Computed values

intermetallic V3Cr2 (space group I4/mmm, tetragonal) by r2SCAN => cell volume V (10 atoms) 123.7 Å³
intermetallic YIn2Sn (space group P4/mmm, tetragonal) by r2SCAN => cell volume V (Z = 1) 100.2 Å³
SnH6C2P2O6 (space group P6_3, hexagonal) by optB86b-vdW => cell volume V 421.3 Å³, number of atoms in the cell 34, volume per atom 12.39 Å³
MgHf3Ir2NiIn2 (space group Amm2) by HSE06 => cell volume V 322.8 Å³, number of formula units Z 2
LuScTa2O8 (lutetium scandium tantalum oxide) (space group P2, monoclinic) by r2SCAN => cell volume V 145.5 Å³, number of formula units Z 1
wurtzite ZnSe (space group P63mc) by PBE+D3(BJ) => cell volume V 90.29 Å³, number of atoms in the cell 4, volume per atom 22.57 Å³
intermetallic CaAu2Al (space group R-3m, rhombohedral) by r2SCAN => cell volume V (hexagonal axes) 260.0 Å³, number of atoms in the cell 12, volume per atom 21.67 Å³
cubic double perovskite Ba2ZnWO6 by PET-OMAD-S+D3(BJ) (machine-learned potential) => cell volume V (40 atoms) 519.3 Å³
MgSiPBi (space group I2_12_12_1, orthorhombic) by r2SCAN+D4+SOC => cell volume V 412.9 Å³, number of formula units Z 4
Fe5O(PO4)3 (space group P2_1/m, monoclinic) by r2SCAN+U => cell volume V (42 atoms) 515.3 Å³
K4IrS4 (potassium iridium sulfide) (space group C2/m, monoclinic) by MACE-MPA-0 (machine-learned potential) (remark: not the ground state) => cell volume V (Z = 2) 535.0 Å³, volume per atom 29.72 Å³
intermetallic RuPtCuAl3 (space group Pmmm, orthorhombic) by PBEsol => cell volume V (Z = 1) 95.49 Å³
intermetallic AgCu3 (space group P4/nmm, tetragonal) by EAM (force field) => cell volume V (Z = 2) 105.3 Å³
WO2Cl2 (space group Pnma, orthorhombic) by r2SCAN+rVV10 => cell volume V 412.4 Å³, number of formula units Z 4
Gd4C2H2Se (space group R-3m) by r2SCAN => cell volume V (hexagonal axes, 27 atoms) 470.1 Å³
Nb4C2SiSn (space group P-6m2, hexagonal) by PBEsol => cell volume V 116.6 Å³, number of formula units Z 1
AlTa4Te8 (aluminum tantalum telluride) (space group F-43m, cubic) by r2SCAN => cell volume V 1408 Å³, number of formula units Z 4, volume per atom 27.08 Å³
anti-Ruddlesden–Popper Ca4As2O by r2SCAN => cell volume V 316.4 Å³, number of formula units Z 2, volume per atom 22.60 Å³
intermetallic NiPt (space group Pm-3m, cubic) by PBE => cell volume V 26.59 Å³, number of atoms in the cell 2
CeSiO4 (space group I4_1/amd, tetragonal) by HSE06 => cell volume V 300.2 Å³, number of formula units Z 4
intermetallic Nb5Ga3 (space group I4/mcm, tetragonal) by r2SCAN+rVV10 => cell volume V 533.8 Å³, number of formula units Z 4
LuCd2TaO6 (space group R3) by r2SCANh => cell volume V (hexagonal axes) 385.2 Å³, number of atoms in the cell 30, volume per atom 12.84 Å³
K2NaP (space group F-43m) by PBEsol => cell volume V (16 atoms) 424.0 Å³
intermetallic LiIrPtAl (space group P4/nmm, tetragonal) by r2SCAN => cell volume V 103.4 Å³, number of formula units Z 2, volume per atom 12.93 Å³